First-principles data

Mg2Hg2S3Se (space group R3m) was studied in DFT-HSE06, where its conventional cell volume (hexagonal axes) equals 603.0 Å³ and its number of formula units Z equals 3. Al2AsSb (space group P3m1) was studied in DFT-HSE06, where its cell volume equals 104.0 Å³ and its number of formula units Z equals 1. Within DFT-r2SCAN, CsGd(CO3)2 (space group P-1) is found to have a unit cell volume of 571.6 Å³ and a number of atoms in the cell of 40. SnGe4Si (space group P3m1) was studied in DFT-r2SCAN, where its unit cell volume equals 145.4 Å³, its number of atoms in the cell equals 6 and its volume per atom equals 24.24 Å³. Within DFT-PBE, LiGeNbO5 (space group Pnma) is found to have a unit cell volume of 404.7 Å³ and a number of formula units Z of 4. Ta3V3AsP5 (space group Cm) was studied in DFT-PBEsol, where its cell volume equals 348.6 Å³ and its number of atoms in the cell equals 24. Rb2PdF2I2 (space group Pmm2) was studied in DFT-r2SCAN, where its volume of the unit cell (7 atoms) equals 219.9 Å³. Ga4TeSe2S (space group P3m1) was studied in PBE+D3(BJ), where its conventional cell volume equals 200.6 Å³, its number of atoms in the cell equals 8 and its volume per atom equals 25.07 Å³. NaCl-type LaS was studied in PET-OMAD-S (machine-learned potential), where its volume of the conventional unit cell equals 197.6 Å³ and its number of formula units Z equals 4. YCoHfN3 (space group C2/m) was studied in DFT-r2SCAN, where its cell volume equals 302.6 Å³ and its number of atoms in the cell equals 24. Within DFT-r2SCAN, Sr3YAu4Al4 (space group Pm) is found to have a conventional cell volume of 274.2 Å³ and a number of formula units Z of 1. CdO (space group R3m) was studied in PBE0, where its unit-cell volume (hexagonal axes) equals 489.0 Å³ and its number of atoms in the cell equals 30. Within rev-vdW-DF2, Ca4S3 (space group R-3m) is found to have a unit cell volume (hexagonal axes) of 534.7 Å³, a number of atoms in the cell of 21 and a volume per atom of 25.46 Å³. Na5Co2F12 (space group P-1) was studied in r2SCAN+U, where its volume of the conventional unit cell equals 235.8 Å³ and its number of formula units Z equals 1. Within PET-OMat-S (machine-learned potential), GeInGaSe4 (space group I-4m2) is found to have a unit cell volume of 339.1 Å³, a number of atoms in the cell of 14 and a volume per atom of 24.22 Å³. TaNbO5 (space group Pmc21) was studied in SevenNet-0 (machine-learned potential), where its unit cell volume equals 180.1 Å³, its number of formula units Z equals 2 and its volume per atom equals 12.87 Å³. HfV2O5 (space group Cmcm) was studied in r2SCAN+U, where its unit cell volume (Z = 4) equals 393.3 Å³. Within DFT-r2SCAN, Li4SrSb2 (space group R-3m) is found to have a unit cell volume (hexagonal axes, 21 atoms) of 488.5 Å³. Within DFT-r2SCAN, Ba5Ti4MoO15 (space group Cmmm) is found to have a volume of the conventional unit cell (Z = 2) of 643.0 Å³. Ce2Pd4CuGa3 (space group P-4m2) was studied in DFT-PBEsol, where its volume of the unit cell equals 180.2 Å³ and its number of atoms in the cell equals 10. Within DFT-r2SCAN, LaIr2 (space group Fd-3m) is found to have a conventional cell volume of 457.0 Å³, a number of atoms in the cell of 24 and a volume per atom of 19.04 Å³. Within DFT-r2SCAN, PtPd2Tl (space group P4/mmm) is found to have a volume of the unit cell (Z = 1) of 66.78 Å³. Fe2Ga3N5 (space group Cmc21) was studied in DFT-r2SCAN, where its volume of the conventional unit cell (40 atoms) equals 452.4 Å³. Rh2PtCu3 (space group Amm2) was studied in optB88-vdW, where its volume of the unit cell equals 161.0 Å³ and its number of atoms in the cell equals 12.